Q: What does HSE06 give for hexagonal diyttrium dioxide sulfide?
A: The ε$_{∞}$ is 4.53, the refraction index is 2.13, the birefringence δ is 0.011, the optical reflectivity at photon energies below E$_{g}$ is 0.130 and the high-frequency polarizability α$_{∞}$ is 10.6 Å³ per formula unit.
When Y2O2S (P-3m1) is measured, the refractive index is 2.15.

Task: estimate the HSE06 result for C$_{14}$H$_{14}$N$_{4}$O$_{6}$ (P$\bar{1}$, no. 2).
Answer: calculated minimum direct energy gap 3.25 eV and calculated fundamental gap including spin–orbit effects 3.21 eV

Q: What does r2SCAN with spin–orbit coupling give for CoBaP (P4/nmm, no. 129)?
A: The μ$_{orb}$ of Co (spins ∥ a) is 0.008 μB.

Q: What does r2SCAN give for Fe5Al8 (I-43m)?
A: The elastic modulus c$_{11}$ is 234 GPa, the elastic modulus c$_{12}$ is 82.2 GPa and the elastic modulus c$_{44}$ is 44.5 GPa.